Compound; Symmetry; Theory; Total magnetic moment [μB/formula unit]
CrSBr; No. 59; HSEsol; 3.0